formula  space group  method  remark  energy of mixing from SrIr2Si2 and LaIr2Si2 in the I4/mmm structure [meV/atom]
orthorhombic SrLa2Ir6Si6  Fmmm, #69  N12  doubtful: it includes the strain energy of another functional's geometry  -0.069